r2SCAN predicts that YCuAg3Zn2 [Fmm2] has a mean interatomic distance between silver and its 11 nearest neighbouring atoms of 2.866 angstrom.